First-principles data

Mo3Te4S2 (space group P3m1)
functional: r²SCAN+rVV10
density of states at the Fermi energy including spin-orbit interaction: 0.13 per eV per atom

Ni2PtSn (space group Fm-3m)
functional: r2SCAN
density of states at the Fermi energy including spin-orbit interaction: 0.57 per eV per atom

Re3P4 (space group C2/m)
functional: r2SCAN
density of states at the Fermi energy including spin-orbit interaction: 0.37 per eV per atom

Ba4Bi3MnO12 (space group Im-3m)
functional: r2SCAN
density of states at the Fermi energy including spin-orbit interaction: 0.05 per eV per atom

Y5Ga2Sn (space group I4/mcm)
functional: r2SCAN
density of states at the Fermi energy including spin-orbit interaction: 0.62 per eV per atom

Ca2Pt7Ga12 (space group P-6)
functional: r2SCAN
density of states at the Fermi energy including spin-orbit interaction: 0.26 per eV per atom

AgCu2SnSe4 (space group I-42m)
functional: r2SCAN
density of states at the Fermi energy including spin-orbit interaction: 0.58 per eV per atom

BaCuBi2 (space group P4/nmm)
functional: r²SCAN+rVV10
density of states at the Fermi energy including spin-orbit interaction: 0.58 per eV per atom